Calculations on HfVN2 (hafnium vanadium nitride) [P4/mmm, #123] with DFT (PBEsol) yield a unit cell volume (Z = 1) of 40.48 Å³.

With PET-MAD-S 1.6 (machine-learned potential), we obtain for Ag12AlSiSb2 [Fmm2, #42] a unit cell volume of 1159 Å³, a number of formula units Z of 4 and a volume per atom of 18.11 Å³.

With DFT (PBEsol), we obtain for CuScF4 (copper scandium fluoride) [R-3m, #166] a unit cell volume (hexagonal axes) of 207.9 Å³ and a number of formula units Z of 3.

Calculations on intermetallic ThAu [Cmcm, #63] with DFT (PBEsol) yield a unit cell volume (8 atoms) of 200.9 Å³ and a volume per atom of 25.12 Å³.

Calculations on MgAu2Cl4 (magnesium gold chloride) [C2/m, #12] with r2SCAN+rVV10 yield a unit cell volume of 317.5 Å³, a number of formula units Z of 2 and a volume per atom of 22.68 Å³.

With DFT (PBEsol), we obtain for ordered Ge0.5Sn0.5Si2N4 [Pm, #6] a unit cell volume (14 atoms) of 163.8 Å³ and a volume per atom of 11.70 Å³.

Calculations on LaScAl2O6 (lanthanum scandium aluminum oxide) [P4/mmm, #123] with DFT (PBE) yield a unit cell volume (Z = 1) of 103.9 Å³.

Calculations on intermetallic AgZn5 [P-62m, #189] with SOGGA yield a unit cell volume (Z = 1) of 84.54 Å³.